Computed values

When CoNi5 intermetallic in Amm2 is calculated with HSE06 hybrid DFT, the magnetic moment is 5.90 μB per formula unit. We ran PBEsol+SOC on Fe2MnPt in Fm-3m (remark: another spin order may be lower) and found that its magnetic moment is 9.32 μB per formula unit. We ran r2SCAN+U on Li2Mn3F12 in P312 (remark: the magnetic order is undecided) and found that its magnetic moment is 11.00 μB per formula unit. We ran HSE06+D3 on lead aluminum telluride (PbAl2Te4) in I-42m and found that its magnetic moment is 0.00 μB per formula unit. When Fe5Co2Pt in R3m is calculated with DFT (PBEsol) (remark: another spin order may be lower), the magnetic moment is 17.09 μB per formula unit. When F2MgSe2Sr2 in I4/mmm is calculated with r2SCAN meta-GGA, the magnetic moment is 0.00 μB per formula unit. When lithium aluminum niobium oxide (Li2AlNbO4) in P63/mmc is calculated with r2SCAN meta-GGA, the magnetic moment is 0.00 μB per formula unit. We ran r2SCAN+rVV10 on CeCBr in C2/m and found that its magnetic moment is 0.00 μB per formula unit. When O6RbTeV in Ima2 is calculated with r2SCAN+rVV10, the magnetic moment is 0.00 μB per formula unit. When Fe4Pd5 intermetallic in I4/mmm is calculated with DFT (PBEsol), the magnetic moment is 13.07 μB per formula unit. We ran r2SCAN meta-GGA on AcFe7MgS32Sc15 in R3m and found that its magnetic moment is 4.00 μB per formula unit. We ran r2SCAN meta-GGA on nickel chromium tungsten oxide (Ni2CrWO8) in P1 and found that its magnetic moment is 0.00 μB per formula unit. We ran HSE06 hybrid DFT on scandium gallium nitride (ScGa3N4) in P3m1 and found that its magnetic moment is 0.00 μB per formula unit. When C1b MnNiSb is calculated with rVV10, the magnetic moment is 4.00 μB per formula unit. When Sr2CuCrO4 in P4/mmm is calculated with revPBE (remark: not the ground state), the magnetic moment is 3.76 μB per formula unit. When GdSSe2Y in Cmcm is calculated with r2SCAN+rVV10, the magnetic moment is 7.0 μB per formula unit. When ruthenium mercury carbide (Ru3HgC) in R-3m is calculated with DFT (PBE), the magnetic moment is 0.25 μB per formula unit. When potassium silver chromium chloride (K2AgCrCl6) in P-3m1 is calculated with r2SCAN+U, the magnetic moment is 0.00 μB per formula unit. When B2 CdNd is calculated with LAK, the magnetic moment is 3.99 μB per formula unit. We ran r2SCAN meta-GGA on Mn2RhIr9 intermetallic in P4/mmm and found that its magnetic moment is 0.00 μB per formula unit. When pseudowollastonite-type strontium metasilicate is calculated with r2SCAN+rVV10, the magnetic moment is 0.00 μB per formula unit. When lanthanum europium yttrium nitride (LaEuY3N5) in R3m is calculated with r2SCAN meta-GGA (remark: the magnetic order is undecided), the magnetic moment is 0.00 μB per formula unit. When Hf2AuAl3 intermetallic in R-3m is calculated with r2SCAN meta-GGA, the magnetic moment is 0.65 μB per formula unit. We ran r2SCAN meta-GGA on TiMoCo3Pt3 intermetallic in P-4m2 (remark: another spin order may be lower) and found that its magnetic moment is 3.94 μB per formula unit.